Computed values

r2SCAN meta-GGA run on PdPtF6 [No. 148] finished: 1D u_rms(Pd) at 0 K = 0.037 Å, 1D u_rms(Pt) at 0 K = 0.030 Å, 1D u_rms(F) at 0 K = 0.063 Å
r2SCAN meta-GGA run on Sc4O [Cmce] finished: 1D u_rms(Sc) at 0 K = 0.047 Å, 1D u_rms(O) at 0 K = 0.059 Å
r²SCAN+U run on CsFe(SO4)2 [No. 147] finished: 1D u_rms(Cs) at 0 K = 0.049 Å, 1D u_rms(Fe) at 0 K = 0.042 Å, 1D u_rms(S) at 0 K = 0.042 Å, 1D u_rms(O) at 0 K = 0.063 Å
r2SCAN meta-GGA run on Sm2Tc2O7 [Fd-3m] finished: 1D u_rms(Sm) at 0 K = 0.034 Å, 1D u_rms(Tc) at 0 K = 0.030 Å, 1D u_rms(O) at 0 K = 0.054 Å
r2SCAN meta-GGA run on yttrium fluoride [No. 63] finished: 1D u_rms(Y) at 0 K = 0.035 Å, 1D u_rms(F) at 0 K = 0.058 Å
r²SCAN+rVV10 run on AuSbTe [No. 15] finished: 1D u_rms(Au) at 0 K = 0.037 Å, 1D u_rms(Sb) at 0 K = 0.039 Å, 1D u_rms(Te) at 0 K = 0.039 Å
r2SCAN meta-GGA run on CaCN2 [R-3m] finished: 1D u_rms(Ca) at 0 K = 0.050 Å, 1D u_rms(C) at 0 K = 0.059 Å, 1D u_rms(N) at 0 K = 0.065 Å
r2SCAN meta-GGA run on CuMg2AlSe4 [I-42m] finished: 1D u_rms(Cu) at 0 K = 0.057 Å, 1D u_rms(Mg) at 0 K = 0.060 Å, 1D u_rms(Al) at 0 K = 0.053 Å, 1D u_rms(Se) at 0 K = 0.044 Å
r2SCAN meta-GGA run on rhombohedral Ni3Se2 [R32] finished: 1D u_rms(Ni) at 0 K = 0.042 Å, 1D u_rms(Se) at 0 K = 0.037 Å
r2SCAN meta-GGA run on Li10Zn4O9 [No. 137] finished: 1D u_rms(Li) at 0 K = 0.078 Å, 1D u_rms(Zn) at 0 K = 0.042 Å, 1D u_rms(O) at 0 K = 0.055 Å
r²SCAN+rVV10 run on Cs2Se3 [No. 36] finished: 1D u_rms(Cs) at 0 K = 0.051 Å, 1D u_rms(Se) at 0 K = 0.054 Å
r2SCAN meta-GGA run on HgZnS2 [No. 115] finished: 1D u_rms(Hg) at 0 K = 0.045 Å, 1D u_rms(Zn) at 0 K = 0.049 Å, 1D u_rms(S) at 0 K = 0.051 Å
r²SCAN+rVV10 run on Ba2AuAs [Fm-3m] finished: 1D u_rms(Ba) at 0 K = 0.043 Å, 1D u_rms(Au) at 0 K = 0.045 Å, 1D u_rms(As) at 0 K = 0.048 Å
r2SCAN meta-GGA run on Cu2FeSiS4 [No. 121] finished: 1D u_rms(Cu) at 0 K = 0.052 Å, 1D u_rms(Fe) at 0 K = 0.048 Å, 1D u_rms(Si) at 0 K = 0.048 Å, 1D u_rms(S) at 0 K = 0.049 Å
r2SCAN meta-GGA run on trirutile zinc tantalate finished: 1D u_rms(Zn) at 0 K = 0.044 Å, 1D u_rms(Ta) at 0 K = 0.030 Å, 1D u_rms(O) at 0 K = 0.054 Å
r2SCAN meta-GGA run on Ba4AgSb3O12 [Im-3m] finished: 1D u_rms(Ag) at 0 K = 0.036 Å, 1D u_rms(Ba) at 0 K = 0.037 Å, 1D u_rms(Sb) at 0 K = 0.029 Å, 1D u_rms(O) at 0 K = 0.066 Å